DFT results

- NiAl3SiN5 (P-42m): PET-MAD, harmonic, on a structure that the potential relaxed and DFT didn't edge ratio ν<sub>high</sub>/ν<sub>low</sub> of the lowest-lying vibrational band gap predicted by an ML potential (1 for a gapless spectrum) 1, zero-point energy from a machine-learned potential 98.1 meV/atom, harmonic lattice entropy at 298 K from ML force field phonons 107 J/(mol K)
- SrSn<sub>2</sub>O<sub>5</sub> (Pbam): PET-MAD, harmonic, on a structure that the potential relaxed and DFT didn't edge ratio ν<sub>high</sub>/ν<sub>low</sub> of the lowest-lying vibrational band gap predicted by an ML potential (1 for a gapless spectrum) 1, zero-point energy from a machine-learned potential 63.7 meV/atom, harmonic lattice entropy at 298 K from ML force field phonons 164.0 J/(mol K)
- NdNiPt<sub>2</sub>Si (P4mm): a learned potential, harmonic, on a structure that the potential relaxed and DFT didn't edge ratio ν<sub>high</sub>/ν<sub>low</sub> of the lowest-lying vibrational band gap predicted by an ML potential (1 for a gapless spectrum) 1.14, zero-point energy from a machine-learned potential 33.1 meV/atom, harmonic lattice entropy at 298 K from ML force field phonons 170.0 J/(mol K)
- Ti<sub>3</sub>Nb<sub>3</sub>Ga<sub>2</sub> (R32): a learned potential, harmonic, on a structure that the potential relaxed and DFT didn't edge ratio ν<sub>high</sub>/ν<sub>low</sub> of the lowest-lying vibrational band gap predicted by an ML potential (1 for a gapless spectrum) 1.09, zero-point energy from a machine-learned potential 30.0 meV/atom, harmonic lattice entropy at 298 K from ML force field phonons 267.2 J/(mol K)
- LaScC<sub>2</sub> (C2/m): PET-MAD, harmonic, on a structure that the potential relaxed and DFT didn't edge ratio ν<sub>high</sub>/ν<sub>low</sub> of the lowest-lying vibrational band gap predicted by an ML potential (1 for a gapless spectrum) 2.98, zero-point energy from a machine-learned potential 55.8 meV/atom, harmonic lattice entropy at 298 K from ML force field phonons 101.6 J/(mol K)
- AlSnN (P3m1): PET-MAD, harmonic, on a structure that the potential relaxed and DFT didn't edge ratio ν<sub>high</sub>/ν<sub>low</sub> of the lowest-lying vibrational band gap predicted by an ML potential (1 for a gapless spectrum) 1, zero-point energy from a machine-learned potential 68.1 meV/atom, harmonic lattice entropy at 298 K from ML force field phonons 70.2 J/(mol K)
- NbNOF6 (P-1): a learned potential, harmonic, on a structure that the potential relaxed and DFT didn't edge ratio ν<sub>high</sub>/ν<sub>low</sub> of the lowest-lying vibrational band gap predicted by an ML potential (1 for a gapless spectrum) 1.08, zero-point energy from a machine-learned potential 64.4 meV/atom, harmonic lattice entropy at 298 K from ML force field phonons 250.2 J/(mol K)
- CsPbBr<sub>2</sub>Cl (Cmcm), element: Cl: a learned potential, harmonic, on a structure that the potential relaxed and DFT didn't edge ratio ν<sub>high</sub>/ν<sub>low</sub> of the lowest-lying vibrational band gap predicted by an ML potential (1 for a gapless spectrum) 1, zero-point energy from a machine-learned potential 14.9 meV/atom, harmonic lattice entropy at 298 K from ML force field phonons 260.5 J/(mol K), average vibrational frequency of Cl from a machine-learning potential 118 cm⁻¹, 1D u<sub>rms</sub> (Cl, 298 K, ML potential) 0.187 Å
- MgHfAl (Cmcm): PET-MAD, harmonic, on a structure that the potential relaxed and DFT didn't edge ratio ν<sub>high</sub>/ν<sub>low</sub> of the lowest-lying vibrational band gap predicted by an ML potential (1 for a gapless spectrum) 1.03, zero-point energy from a machine-learned potential 35.6 meV/atom, harmonic lattice entropy at 298 K from ML force field phonons 93.3 J/(mol K)
- BiAuSc<sub>2</sub>O<sub>6</sub> (Cm): PET-MAD, harmonic, on a structure that the potential relaxed and DFT didn't edge ratio ν<sub>high</sub>/ν<sub>low</sub> of the lowest-lying vibrational band gap predicted by an ML potential (1 for a gapless spectrum) 1, zero-point energy from a machine-learned potential 59.9 meV/atom, harmonic lattice entropy at 298 K from ML force field phonons 221 J/(mol K)
- Co2Sn2Ge (P-3m1): PET-MAD, harmonic, on a structure that the potential relaxed and DFT didn't edge ratio ν<sub>high</sub>/ν<sub>low</sub> of the lowest-lying vibrational band gap predicted by an ML potential (1 for a gapless spectrum) 1, zero-point energy from a machine-learned potential 31.5 meV/atom, harmonic lattice entropy at 298 K from ML force field phonons 168.5 J/(mol K)
- CuGa<sub>4</sub> (I4/mmm): a learned potential, harmonic, on a structure that the potential relaxed and DFT didn't edge ratio ν<sub>high</sub>/ν<sub>low</sub> of the lowest-lying vibrational band gap predicted by an ML potential (1 for a gapless spectrum) 1.12, zero-point energy from a machine-learned potential 23.4 meV/atom, harmonic lattice entropy at 298 K from ML force field phonons 205.0 J/(mol K)
- Ag2Fe2ZrO5 (P-1): PET-OMat, harmonic, on a structure that the potential relaxed and DFT didn't edge ratio ν<sub>high</sub>/ν<sub>low</sub> of the lowest-lying vibrational band gap predicted by an ML potential (1 for a gapless spectrum) 1, zero-point energy from a machine-learned potential 54.2 meV/atom, harmonic lattice entropy at 298 K from ML force field phonons 240 J/(mol K)
- Ti2V2C3 (R-3m): a learned potential, harmonic, on a structure that the potential relaxed and DFT didn't edge ratio ν<sub>high</sub>/ν<sub>low</sub> of the lowest-lying vibrational band gap predicted by an ML potential (1 for a gapless spectrum) 1.25, zero-point energy from a machine-learned potential 81.0 meV/atom, harmonic lattice entropy at 298 K from ML force field phonons 95.2 J/(mol K)
- KNa3CaFe3P4O16 (Pm): a learned potential, harmonic, on a structure that the potential relaxed and DFT didn't edge ratio ν<sub>high</sub>/ν<sub>low</sub> of the lowest-lying vibrational band gap predicted by an ML potential (1 for a gapless spectrum) 1.09, zero-point energy from a machine-learned potential 81.0 meV/atom, harmonic lattice entropy at 298 K from ML force field phonons 526 J/(mol K)
- Au (Cmcm): a learned potential, harmonic, on a structure that the potential relaxed and DFT didn't edge ratio ν<sub>high</sub>/ν<sub>low</sub> of the lowest-lying vibrational band gap predicted by an ML potential (1 for a gapless spectrum) 1, zero-point energy from a machine-learned potential 17.8 meV/atom, harmonic lattice entropy at 298 K from ML force field phonons 46.6 J/(mol K); vs lab value: Au (Fm-3m): standard entropy 11.4 cal/(mol K) (298 K, third-law calorimetry)
- Sr<sub>2</sub>MgAlN<sub>3</sub> (P2<sub>1</sub>/c): PET-MAD, harmonic, on a structure that the potential relaxed and DFT didn't edge ratio ν<sub>high</sub>/ν<sub>low</sub> of the lowest-lying vibrational band gap predicted by an ML potential (1 for a gapless spectrum) 1.05, zero-point energy from a machine-learned potential 62.4 meV/atom, harmonic lattice entropy at 298 K from ML force field phonons 143.5 J/(mol K)
- Ca<sub>3</sub>Y<sub>2</sub>Sb<sub>4</sub> (P4<sub>1</sub>2<sub>1</sub>2): PET-MAD, harmonic, on a structure that the potential relaxed and DFT didn't edge ratio ν<sub>high</sub>/ν<sub>low</sub> of the lowest-lying vibrational band gap predicted by an ML potential (1 for a gapless spectrum) 1.05, zero-point energy from a machine-learned potential 22.9 meV/atom, harmonic lattice entropy at 298 K from ML force field phonons 366.3 J/(mol K)
- Mn<sub>3</sub>Co<sub>8</sub>Si<sub>5</sub> (Pm-3m): a learned potential, harmonic, on a structure that the potential relaxed and DFT didn't edge ratio ν<sub>high</sub>/ν<sub>low</sub> of the lowest-lying vibrational band gap predicted by an ML potential (1 for a gapless spectrum) 1, zero-point energy from a machine-learned potential 46.6 meV/atom, harmonic lattice entropy at 298 K from ML force field phonons 370 J/(mol K)
- Sc<sub>4</sub>As<sub>2</sub>S<sub>3</sub> (Immm): PET-MAD, harmonic, on a structure that the potential relaxed and DFT didn't edge ratio ν<sub>high</sub>/ν<sub>low</sub> of the lowest-lying vibrational band gap predicted by an ML potential (1 for a gapless spectrum) 1, zero-point energy from a machine-learned potential 37.2 meV/atom, harmonic lattice entropy at 298 K from ML force field phonons 257.4 J/(mol K)
- Ba<sub>3</sub>La<sub>2</sub>Sb<sub>4</sub> (P-1): PET-MAD, harmonic, on a structure that the potential relaxed and DFT didn't edge ratio ν<sub>high</sub>/ν<sub>low</sub> of the lowest-lying vibrational band gap predicted by an ML potential (1 for a gapless spectrum) 1, zero-point energy from a machine-learned potential 16.0 meV/atom, harmonic lattice entropy at 298 K from ML force field phonons 439.2 J/(mol K)
- GaNbO<sub>3</sub> (Pc): PET-MAD, harmonic, on a structure that the potential relaxed and DFT didn't edge ratio ν<sub>high</sub>/ν<sub>low</sub> of the lowest-lying vibrational band gap predicted by an ML potential (1 for a gapless spectrum) 1.08, zero-point energy from a machine-learned potential 62.4 meV/atom, harmonic lattice entropy at 298 K from ML force field phonons 101.5 J/(mol K)
- NiMo<sub>2</sub>O<sub>7</sub> (C2/c): PET-OMat, harmonic, on a structure that the potential relaxed and DFT didn't edge ratio ν<sub>high</sub>/ν<sub>low</sub> of the lowest-lying vibrational band gap predicted by an ML potential (1 for a gapless spectrum) 1.15, zero-point energy from a machine-learned potential 69.5 meV/atom, harmonic lattice entropy at 298 K from ML force field phonons 187 J/(mol K)
- MgNi5As4 (P42mc): PET-MAD, harmonic, on a structure that the potential relaxed and DFT didn't edge ratio ν<sub>high</sub>/ν<sub>low</sub> of the lowest-lying vibrational band gap predicted by an ML potential (1 for a gapless spectrum) 1.11, zero-point energy from a machine-learned potential 33.0 meV/atom, harmonic lattice entropy at 298 K from ML force field phonons 318 J/(mol K)